First-principles data

| Formula | Space group | System | Functional | Remark | Result |
|---|---|---|---|---|---|
| bixbyite In2O3 | Ia-3 | interstitial F next to interstitial H | PBE0 | - | E(+/0) - E_VBM 0.66 eV |
| ordered Ba₀.₇₅Sr₀.₂₅O | #65 | lanthanum substituting for barium (LaBa), 4f position, fractional coordinates 0.25, 0.25, 0.5 | HSE06 | further charges may be stable | E(+/0) - E_VBM 3.40 eV; E_CBM - E(+/0) 0.00 eV |
| Sr₃Ga₃SbSi₂O₁₄ | #150 | missing antimony atom (VSb) | HSE06 | - | E(+/−) - E_VBM 1.75 eV; E_CBM - E(+/−) 3.76 eV; E(−/2−) - E_VBM 2.82 eV; E_CBM - E(−/2−) 2.69 eV |
| wollastonite-2M (CaSiO₃) | - | nitrogen substituting for oxygen (NO), 4e (0.27, 0.12, 0.39) | HSE06 | - | E(+/0) - E_VBM 1.10 eV; E_CBM - E(+/0) 5.61 eV; E(0/−) - E_VBM 2.80 eV; E_CBM - E(0/−) 3.90 eV |
| AlN | - | platinum substituting for aluminum (PtAl) | DD-RSH-CAM | - | E(0/−) - E_VBM 3.42 eV; E_CBM - E(0/−) 3.05 eV; E(−/2−) - E_VBM 4.31 eV; E_CBM - E(−/2−) 2.16 eV; E(2−/3−) - E_VBM 5.07 eV; E_CBM - E(2−/3−) 1.40 eV |
| LaAg₃P₂S₈ | #15 | nitrogen substituting for sulfur (NS), Wyck. 8f, x/a = 0.14, y/b = 0.25, z/c = 0.31 | r²SCAN with HSE06 band edges | - | E(0/−) - E_VBM 0.73 eV; E_CBM - E(0/−) 2.31 eV |
| argutite (GeO₂) | - | nitrogen–nitrogen complex (NO–NO) | HSE06 | - | E(3+/2+) - E_VBM 0.99 eV; E_CBM - E(3+/2+) 2.75 eV; E(2+/0) - E_VBM 1.45 eV; E_CBM - E(2+/0) 2.29 eV; E(0/−) - E_VBM 2.15 eV; E_CBM - E(0/−) 1.59 eV |
| GaN | - | zinc–fluorine complex (ZnGa–FN) | r2SCAN | - | E(+/−) - E_VBM 2.55 eV |
| GdFeO3-type BaZrS₃ | - | lanthanum substituting for barium (LaBa) | r²SCAN+rVV10 with HSE06 band edges | - | E(+/0) - E_VBM 1.81 eV; E_CBM - E(+/0) 0.00 eV |
| α-PbO2-type SnO2 | Pbcn | F on O's site | r²SCAN with HSE06 band edges | - | E(+/0) - E_VBM 3.11 eV; E_CBM - E(+/0) 0.02 eV |
| β-Ga₂O₃ | - | sulfur–carbon complex (SO–CO) | PBE0 | C_O–S_O(+4) may not be converged; the host may rearrange around C_O–S_O(+4) | E(4+/2+) - E_VBM 2.05 eV |
| Si | - | oxygen–nitrogen complex (Oᵢ–N_Si) | HSE06 | - | E(+/0) - E_VBM 0.30 eV; E_CBM - E(+/0) 0.84 eV; E(0/−) - E_VBM 0.97 eV; E_CBM - E(0/−) 0.18 eV |
| BaP₈ | #2 | missing phosphorus atom (VP), Wyck. 2i, x/a = 0.1, y/b = 0.38, z/c = 0.67 | r²SCAN with HSE06 band edges | further charges may be stable | E(+/0) - E_VBM 0.45 eV; E_CBM - E(+/0) 0.99 eV; E(0/−) - E_VBM 0.62 eV; E_CBM - E(0/−) 0.83 eV |
| ordered Hf₀.₅Ti₀.₅O₂ | #2 | chlorine substituting for oxygen (ClO), Wyck. 2i, x/a = 0.22, y/b = 0.08, z/c = 0.88 | HSE06 | - | E(+/0) - E_VBM 3.84 eV; E_CBM - E(+/0) 1.12 eV |
| Sr₃WO₆ | #14 | fluorine substituting for oxygen (FO), 4e (0.27, 0.74, 0.44) | r²SCAN with HSE06 band edges | further charges may be stable | E(+/0) - E_VBM 3.74 eV; E_CBM - E(+/0) 0.79 eV |
| tellurite (TeO₂) | - | tin substituting for tellurium (SnTe) | DD-RSH-CAM | further charges may be stable | E(0/−) - E_VBM 2.91 eV; E_CBM - E(0/−) 1.13 eV; E(−/2−) - E_VBM 3.06 eV; E_CBM - E(−/2−) 0.98 eV |
| CdZnS2 | Pmc21 | Li on Zn's site | r²SCAN with HSE06 band edges | - | E(+/0) - E_VBM 0.04 eV; E_CBM - E(+/0) 2.57 eV; E(0/−) - E_VBM 0.13 eV; E_CBM - E(0/−) 2.49 eV |
| orthorhombic Cs₂SO₄ | - | native oxygen interstitial (Oᵢ) | r²SCAN with HSE06 band edges | - | E(+/0) - E_VBM 1.15 eV; E_CBM - E(+/0) 5.87 eV; E(0/−) - E_VBM 3.23 eV; E_CBM - E(0/−) 3.78 eV; E(−/2−) - E_VBM 6.26 eV; E_CBM - E(−/2−) 0.76 eV |
| In3GaN4 | Cm | Mg on Ga's site | DD-RSH-CAM | - | E(0/−) - E_VBM 0.06 eV; E_CBM - E(0/−) 0.92 eV |
| ordered Hg₀.₅Zn₀.₅S | #115 | lithium substituting for mercury (LiHg) | r²SCAN with HSE06 band edges | - | E(+/−) - E_VBM 0.15 eV; E_CBM - E(+/−) 1.39 eV |
| baddeleyite-type HfO₂ | - | magnesium–fluorine complex (MgHf–FO) | HSE06 | the host may rearrange around F_O–Mg_Hf(+1) | E(+/−) - E_VBM 1.07 eV; E_CBM - E(+/−) 4.62 eV |
| Zn3BeO4 | Pmn21 | interstitial O | r²SCAN with HSE06 band edges | further charges may be stable | E(+/0) - E_VBM 0.93 eV; E_CBM - E(+/0) 2.55 eV; E(0/2−) - E_VBM 3.10 eV; E_CBM - E(0/2−) 0.38 eV |
| 1T-SnS₂ | - | missing sulfur atom (VS) | r²SCAN+rVV10 with HSE06 band edges | further charges may be stable | E(2+/+) - E_VBM 1.25 eV; E_CBM - E(2+/+) 1.07 eV; E(+/0) - E_VBM 1.35 eV; E_CBM - E(+/0) 0.97 eV |
| amorphous Al₄₀O₆₀ | - | nickel interstitial (Niᵢ), site-averaged | HSE06 | this method failed its lab check; a learned potential made the glass | E(2+/+) - E_VBM 2.62 eV; E_CBM - E(2+/+) 2.85 eV; E(+/0) - E_VBM 4.34 eV; E_CBM - E(+/0) 1.12 eV |